PtRhO4 (Cmmm) by hybrid DFT (HSE06) -> magnitude of the largest Rh magnetic moment within atomic spheres 0.45 μ_B
ZrSi2-type HfGe2(010) on top of cubic PbTiO3(110) by r2SCAN+rVV10 (remark: this method failed a lab check: work of separation) -> work of interfacial separation 2.32 J/m²
Ni2Ge3 (Pnma, no. 62) by DFT (r2SCAN) (remark: metallic, and in good metals electrons carry most of the heat) -> bulk modulus divided by modulus of rigidity 1.89, speed of sound (longitudinal) 5.24 km s⁻¹, S-wave velocity V_S 2.92 km s⁻¹, Debye sound velocity v_D 3.25 km s⁻¹, T_Debye 396 K, minimum lattice contribution to the thermal conductivity 1.0 W/(m K)
TlCu6O8I (Fm-3m, no. 225) by DFT (r2SCAN) -> average Bader charge of Tl 1.68 e, average Bader charge of Cu 1.18 e, average Bader charge of I -0.56 e, average Bader charge of O -1.03 e
Ni2Pt (Pnma) by DFT (r2SCAN) -> net magnetic moment μ 0.65 Bohr magnetons per atom
CuAu (Imma) by DFT (r2SCAN) -> worst-axis ρ_0λ 10.5 ×10⁻¹⁶ Ω m²
La3IrPt (C2/m) by DFT (r2SCAN) -> imaginary part of the interband dielectric function at 3 eV 13, imaginary part of the interband dielectric function at 5 eV 9.0
TaNbAs2 (Imm2, no. 44), (001) biaxial strain, ε = +2.4% by DFT (r2SCAN) (remark: without LO-TO splitting) -> highest phonon wavenumber at q = 0 (without LO–TO splitting) 253 1/cm
KHgUCl6 (P-31c, no. 163) by r2SCAN+rVV10 -> shortest U–Cl distance 2.54 Å, shortest K–Cl distance 3.20 Å, shortest Hg–Cl distance 3.31 Å
Mg3Pd2Pt2 (C2/m) by DFT (r2SCAN) -> Pd 4d partial density of states at the Fermi level per eV per Pd atom 0.18, Pt 5d partial density of states at the Fermi level per eV per Pt atom 0.36
tetragonal PbTiO3(100) on top of tetragonal AlInAs2(100) [zincblende (110)] by r2SCAN+rVV10 -> work of interfacial separation 0.973 J/m², shortest distance across the interface 1.81 Å, interface dipole potential -1.45 eV
Nb4N4SO3 (P1, no. 1) by GW (G0W0 from r2SCAN) -> calculated E_g 1.81 eV
La2IrPdAu (P4/nmm, no. 129) by DFT (r2SCAN) -> shortest La–Ir distance 2.71 Å, shortest Pd–Au distance 2.81 Å
MnTi3V2(PO4)6 (R3) by r2SCAN+U -> in-plane electron effective mass m*_ab 29 m_e, m_e* along c 7.0 m_e
YbRhGe (Pnma, no. 62) by DFT (r2SCAN) -> Yb 5d partial density of states at the Fermi level per eV per Yb atom 0.37, Yb 4f partial density of states at the Fermi level per eV per Yb atom 1.86, Rh 4d partial density of states at the Fermi level per eV per Rh atom 0.44, Ge 4s partial density of states at the Fermi level per eV per Ge atom 0.021, Ge 4p partial density of states at the Fermi level per eV per Ge atom 0.42
Sc2NiSi (P21/m) by DFT (r2SCAN) -> absorption cross section per unit volume of a small sphere in water from 400 to 700 nm 19 μm²/μm³, absorption cross section per unit volume of a small sphere in water from 700 to 1350 nm 4.9 μm²/μm³
Zn2In2S5 (P63mc, no. 186), p-type transport by r2SCAN + SOC (remark: The undoped crystal's own electrons and holes change the coefficient by 10 μV/K or more up to 10¹⁹ per cm³ at 600 K and up to 10¹⁹ at 900 K, and the second set's often at heavier doping and lower temperature too. Those values, of which some even have their sign reversed, hang on the gap, and on giving electrons and holes the same relaxation time. r2SCAN usually makes a gap too narrow. HSE06 gives these bands a gap of 0.85 eV) -> thermoelectric power at 600 K and a carrier density of 1e+19 cm⁻³ 394 μV/K, thermoelectric power at 600 K and a carrier density of 1e+20 cm⁻³ 220 μV/K, thermoelectric power at 600 K and a carrier density of 1e+21 cm⁻³ 24 μV/K
AlSb (Pa-3, no. 205) by MS1 -> heat of formation -0.10 eV/atom [experiment: AlSb (zincblende, F-43m): formation enthalpy -50.2 kJ/mol (300 K)]
CoFe (R-3m) by DFT (LDA) -> density of states within about 0.2 eV of the Fermi energy 1.888 states/eV per atom, average v_F 2.445 10⁵ m/s, DOS spin polarization near E_F 16.28 %, maximum site-projected spin moment 1.734 μ_B [experiment: CoFe (Pm-3m): ordered moment 2.9 μB (for Fe)]
C12H14N4O6Hg (P-1, no. 2) by rVV10 -> lowest zone-centre optic mode frequency (negative when imaginary) 25.98 1/cm
NbVNi2 (P4/mmm) by DFT (r2SCAN) -> calculated E_g 0.00 eV
6H-SiC(0001) contacted by TaB by r2SCAN with HSE06 band edges (remark: this method failed its lab check) -> Schottky barrier to the conduction band 1.18 eV, Schottky barrier to the valence band 1.73 eV
Ca3LaTi4O12 (Pm), V substituting for Ti (site 2 of 2), 1 in 8 by hybrid DFT (HSE06) (remark: doubtful: it includes the strain energy of another functional's geometry) -> substitution energy 0.56 eV
Co2NiGa3 (P-3m1, no. 164) by DFT (r2SCAN) -> shortest Co–Ga distance 2.46 Å, shortest Ni–Ga distance 2.48 Å